Calculated properties

Within PET-OMat-S (machine-learned potential), tetragonal FeNi2Ga (P4/mmm) is found to have a unit cell volume (Z = 1) of 46.93 Å³ and a volume per atom of 11.73 Å³. monoclinic Zr3SiO8 (P2/m) was studied in SevenNet-l3i5 (machine-learned potential), where its unit cell volume (12 atoms) equals 143.7 Å³. Within HSE06 hybrid DFT, tetragonal MgZnCdSnSe4 (I-4) is found to have a unit cell volume of 462.2 Å³ and a number of formula units Z of 2. Within DFT (PBE), tetragonal lithium tetraselenophosphate (Li3PSe4) (I-42m) is found to have a unit cell volume of 376.9 Å³ and a number of atoms in the cell of 16. Within MACE-MPA-0 (machine-learned potential), cubic V3Cr4W (Im-3m) is found to have a unit cell volume (Z = 2) of 206.9 Å³. Within r2SCAN meta-GGA, rhombohedral AlVC2 (R-3m) is found to have a unit cell volume (hexagonal axes) of 109.9 Å³, a number of atoms in the cell of 12 and a volume per atom of 9.156 Å³. cubic K2CrRhF6 (Fm-3m) was studied in r2SCAN+U, where its unit cell volume (40 atoms) equals 594.4 Å³. tetragonal SrMgAu2Sn (I-4m2) was studied in optB86b-vdW, where its unit cell volume (Z = 2) equals 240.9 Å³. trigonal Ti2CoNi2Ga (P-3m1) was studied in r2SCAN meta-GGA, where its unit cell volume (6 atoms) equals 76.86 Å³. orthorhombic Sc4MnRu (Pmmn) was studied in DFT (PBEsol), where its unit cell volume equals 223.4 Å³ and its number of atoms in the cell equals 12. Within mBEEF, rhombohedral zinc metasilicate (ZnSiO3) (R3c) is found to have a unit cell volume (hexagonal axes) of 252.4 Å³, a number of formula units Z of 6 and a volume per atom of 8.414 Å³. layered LiCoO2 (R-3m) was studied in DFT (PBEsol), where its unit cell volume (hexagonal axes) equals 94.70 Å³, its number of formula units Z equals 3 and its volume per atom equals 7.892 Å³.